I41/amd ScVO4(101) on F-43m ZnS(110) | r2SCAN+rVV10 | ideal work of separation (W_sep) 0.62 J/m2 | shortest distance across the interface 2.08 Å | interface dipole Δ -0.94 eV
Ta2O5(110) covered by SnO2(100), fit 2 | r2SCAN+rVV10 | ideal work of separation (W_sep) 1.05 J/m2 | shortest distance across the interface 2.02 Å | interface dipole Δ 0.521 eV
SiC2N4(100) covered by Nb4N5(001) | r2SCAN+rVV10 (remark: this method failed a lab check: work of separation) | ideal work of separation (W_sep) 0.95 J/m2
GeSe(001) covered by cubic ZnS(110) | r2SCAN+rVV10 | ideal work of separation (W_sep) 0.39 J/m2 | shortest distance across the interface 2.67 Å | interface dipole Δ 0.70 eV
RbLaO2(10-14) covered by YF3(010) | r2SCAN+rVV10 | ideal work of separation (W_sep) 0.77 J/m2 | shortest distance across the interface 2.12 Å | interface dipole Δ 2.49 eV
SrMg2Bi2(0001) covered by RbHoS2(0001) | r2SCAN+rVV10 | ideal work of separation (W_sep) 0.17 J/m2 | shortest distance across the interface 3.68 Å | interface dipole Δ -0.82 eV
Fd-3m Si(100) on Cmcm BaZnOS(010) | r2SCAN+rVV10 | ideal work of separation (W_sep) 0.961 J/m2 | shortest distance across the interface 2.20 Å | interface dipole Δ 1.18 eV
MgTe2(110) covered by AlAs(110) | r2SCAN+rVV10 | ideal work of separation (W_sep) 0.804 J/m2 | shortest distance across the interface 2.71 Å | interface dipole Δ 0.159 eV